Simulation summary

TPSS gives NbTa$_{2}$V$_{3}$ in R$\bar{3}$m (remark: doubtful: it includes the strain energy of another functional's geometry) a ΔE$_{mix}$ vs. Fd$\bar{3}$m TaV$_{2}$ and Fd$\bar{3}$m TaNb$_{2}$ of 21.36 meV atom⁻¹.